BaAlB4O8(OH)·H2O (C2/c) by r2SCAN meta-GGA → theoretical smallest direct band-gap energy Eg,dir 6.23 eV